DFT results

When PdAg2Sn4 [C2/m] is calculated with PET-OMat-S (machine-learned potential), the unit cell volume is 325.2 Å³, the number of atoms in the cell is 14 and the volume per atom is 23.23 Å³.

When ZrCd3 [Pm-3m] is calculated with DFT-PBEsol, the unit cell volume is 81.77 Å³, the number of formula units Z is 1 and the volume per atom is 20.44 Å³.

We ran r²SCAN+rVV10 on yttrium oxytelluride [P63/mmc] and found that its volume of the unit cell (Z = 2) is 188.2 Å³.

We ran DFT-PBEsol on Sc2ReOs3 [P63/mmc] and found that its volume of the conventional unit cell is 197.0 Å³ and its number of atoms in the cell is 12.

We ran r²SCAN+rVV10 on YRuClO6 [P21/c] and found that its unit cell volume (Z = 8) is 1047 Å³.

We ran hybrid DFT (HSE06) on Ti2TaMo3 [Pm] and found that its conventional cell volume (6 atoms) is 96.21 Å³.

When Ga4Se3S [P3m1] is calculated with hybrid DFT (HSE06), the cell volume V is 214.5 Å³ and the number of atoms in the cell is 8.

We ran DFT-PBEsol on Ag5Zn3 [Amm2] and found that its unit-cell volume (16 atoms) is 249.5 Å³.

When Hf4TiMo [Amm2] is calculated with PET-OMat-S (machine-learned potential), the unit cell volume (Z = 2) is 244.3 Å³.

We ran DFT (r2SCAN) on Mg2PbGeN4 [Pmn21] and found that its unit-cell volume (16 atoms) is 212.7 Å³.

We ran PET-OMAD-S (machine-learned potential) on Si4C3Ge [P-43m] and found that its unit-cell volume is 101.2 Å³ and its number of atoms in the cell is 8.

When SnS2 [Fd-3m] is calculated with PBE+D3(BJ), the cell volume V is 1109 Å³, the number of formula units Z is 16 and the volume per atom is 23.10 Å³.

We ran DFT (r2SCAN) on MgZnF4 [Cmmm] and found that its unit cell volume is 134.4 Å³ and its number of formula units Z is 2.

When CsKBe2Br6 [Cm] is calculated with LAK, the volume of the conventional unit cell is 630.3 Å³ and the number of formula units Z is 2.

When Ca2AuSb [Fm-3m] is calculated with DFT (r2SCAN), the unit-cell volume (16 atoms) is 420.6 Å³.

When ScPd8 [C2/m] is calculated with SOGGA, the volume of the unit cell (18 atoms) is 264.7 Å³ and the volume per atom is 14.71 Å³.